First-principles data

RhHfSi$_2$ (Pmn2$_1$) was studied in AM05, where its unit-cell volume (Z = 2) equals 117.4 Å³.
TaHf$_2$C$_3$ (P$\bar{3}$m1) was studied in SevenNet-l3i5 (machine-learned potential), where its unit cell volume (Z = 1) equals 72.55 Å³ and its volume per atom equals 12.09 Å³.